ZnBr2 (I41/acd), Mn on Zn's site
functional: r2SCAN+rVV10 with HSE06 band edges
remark: further charges may be stable
emission linewidth at room temperature for electron capture by the +1 charge state: 0.36 eV

SrCaSi (Pnma), B on Si's site
functional: r2SCAN with HSE06 band edges
remark: further charges may be stable
luminescence band width at room temperature for capture of a hole by the defect with charge -1: 0.22 eV